Simulation summary

Rb3NaCo2Cl8 (P-3m1)
functional: r2SCAN+U+rVV10
electron eff. mass (ab plane): 38 m_0
electron m* (∥ c): 14 m_0

BaBiZnF7 (P21/c)
functional: r2SCAN
electron mass 3° off the a-axis: 1.3 m_0
effective mass of electrons along the crystallographic b axis: 2.8 m_0
conduction-band effective mass at 3° from the normal to the (001) plane: 7.0 m_0

copper(I) nitrate (#167)
functional: r2SCAN
electron eff. mass (ab plane): 1.6 m_0
electron m* (∥ c): 4.5 m_0

Cs2NdPrS4 (#10)
functional: r2SCAN+rVV10
conduction-band effective mass at 2° from the normal to the (001) plane: 0.62 m_0
effective mass of electrons in the plane perpendicular to that direction: 0.47 m_0

CaGe2VO6 (C2/c)
functional: r2SCAN+U
me* at 15° from c: 0.43 m_0
effective mass of electrons along the crystallographic b axis: 0.48 m_0
effective mass of electrons at an angle of 15° to the normal of the (100) plane: 0.52 m_0

BiF11Y2 (#72)
functional: r2SCAN
effective mass of electrons along the crystallographic b axis: 1.1 m_0
electron m* (∥ c): 1.1 m_0
electron effective mass along a: 1.5 m_0

C13H13BrF3NO5 (#2)
functional: r2SCAN+rVV10
effective mass of electrons at an angle of 25° to the normal of the (100) plane: 6.0 m_0
effective electron mass at 3° to the [10−1] direction: 7.0 m_0

AsPdS (#60)
functional: r2SCAN+rVV10
electron m* (∥ c): 1.1 m_0
effective mass of electrons along the crystallographic b axis: 1.9 m_0
electron effective mass along a: 3.8 m_0